Computed values

With mBEEF, we obtain for gamma′-Co₃Ta a cell volume of 45.65 Å³ and a number of atoms in the cell of 4. With r2SCAN, we obtain for AlNi₂Si (Fm3̄m, #225) a volume of the unit cell of 178.5 Å³ and a number of formula units Z of 4. Calculations on SbFeO2F2 (C2/c) with PBEsol yield a cell volume of 315.2 Å³ and a number of formula units Z of 4. Calculations on Rb (Im3̄m, #229) with PBEsol yield a volume of the conventional unit cell (2 atoms) of 172.4 Å³. With r²SCAN+D3(BJ), we obtain for AlNaH₄ (Cmcm, #63) a conventional cell volume of 303.4 Å³ and a number of atoms in the cell of 24. Calculations on Ag11CuV12F72 (C2/m) with r2SCAN yield a unit-cell volume of 2834 Å³ and a number of atoms in the cell of 192. Calculations on AgAu4In (P-6m2) with PBEsol yield a cell volume of 107.4 Å³, a number of atoms in the cell of 6 and a volume per atom of 17.90 Å³. With r2SCAN, we obtain for PbPd₂Li (Fm3̄m, #225) a cell volume (Z = 4) of 266.1 Å³. Calculations on tetragonal SiS₂ (I4̄2d, #122) with HSE12s yield a cell volume V of 267.1 Å³ and a number of formula units Z of 4. Calculations on δ-MoN (P6₃mc, #186) with r2SCAN yield a unit cell volume of 160.6 Å³ and a number of atoms in the cell of 16. With BEEF-vdW, we obtain for UO2 (Fm-3m) a volume of the conventional unit cell (Z = 4) of 162.5 Å³. With LDA, we obtain for CdSb₂PbO₆ (R3, #146) a conventional cell volume (hexagonal axes) of 440.1 Å³, a number of atoms in the cell of 30 and a volume per atom of 14.67 Å³. Calculations on Hg₂GeSiSb₄ (I4̄, #82) with HSE06 yield a unit cell volume of 492.1 Å³ and a number of formula units Z of 2. With r2SCAN, we obtain for Na₃PO₂S₂ (Pbca, #61) a cell volume (64 atoms) of 1150 Å³. Calculations on TaMoCN (P3m1, #156) with revPBE yield a unit cell volume (Z = 1) of 42.56 Å³. Calculations on In₄CuZnO₈ (F4̄3m, #216) with MACE-MPA-0 (machine-learned potential) yield a unit-cell volume of 739.9 Å³ and a number of atoms in the cell of 56. Calculations on Ni₆ErYSi₄ (P6/mmm, #191) with r2SCAN (remark: not the ground state; doubtful) yield a volume of the conventional unit cell (12 atoms) of 164.0 Å³ and a volume per atom of 13.67 Å³. Calculations on Sn₂Ga₃Ag₃ (Pmm2, #25) with PBE yield a volume of the conventional unit cell (Z = 1) of 167.6 Å³. With PBEsol, we obtain for Ni₂PdFeB₂ (Fmm2, #42) (remark: not the ground state) a conventional cell volume (Z = 4) of 224.9 Å³. With N12, we obtain for Ti2TaW5 (P42/mmc) a volume of the conventional unit cell (16 atoms) of 253.4 Å³ and a volume per atom of 15.84 Å³. Calculations on CuNi₂Co₃ (P4mm, #99) with PBEsol yield a cell volume of 63.17 Å³, a number of atoms in the cell of 6 and a volume per atom of 10.53 Å³. With SCAN, we obtain for AlGa₆P₂As₅ (R3m, #160) (remark: doubtful: the cell isn't fully relaxed) a volume of the unit cell (hexagonal axes, Z = 3) of 924.7 Å³. With PET-OMat-S (machine-learned potential), we obtain for InYSSe (R3m, #160) a volume of the conventional unit cell (hexagonal axes) of 335.4 Å³ and a number of formula units Z of 3. With PBEsol, we obtain for BiCa₂SrN (P4/mmm, #123) a cell volume V of 122.2 Å³ and a number of formula units Z of 1. Calculations on rhombohedral NbKO₃ (R3m, #160) with LDA yield a cell volume (hexagonal axes, Z = 3) of 185.5 Å³. Calculations on RuRhAgAl (F-43m) with PET-OMat-S (machine-learned potential) yield a cell volume of 236.3 Å³ and a number of formula units Z of 4. Calculations on MoNb₃ (Fm3̄m, #225) with r2SCAN yield a unit cell volume of 276.3 Å³ and a number of atoms in the cell of 16. Calculations on CsSb₂S₄ (P1̄, #2) with r2SCAN yield a unit cell volume of 420.1 Å³, a number of formula units Z of 2 and a volume per atom of 30.01 Å³. With HSEsol, we obtain for HfP₂O₇ (P2₁/c, #14) a volume of the unit cell (Z = 4) of 566.8 Å³ and a volume per atom of 14.17 Å³. Calculations on SrBaO₂ (P4/mmm, #123) with PBEsol yield a unit cell volume of 76.91 Å³ and a number of atoms in the cell of 4. Calculations on SrBa₃O₄ (Amm2, #38) with r2SCAN yield a conventional cell volume (16 atoms) of 326.7 Å³ and a volume per atom of 20.42 Å³. With r²SCANh, we obtain for CsAgTeO3 (P1) a unit-cell volume of 137.4 Å³, a number of formula units Z of 1 and a volume per atom of 22.90 Å³.